HSEsol+SOC gives the (110) surface of Cs2KInCl6 in Fm-3m (7.7 Å film) a computed lowest direct band-gap energy E_dir of 4.890 eV.
r2SCAN+rVV10 predicts that Th3IrO4H5 in P4/mbm has a magnetic moment of 0.00 μB/atom.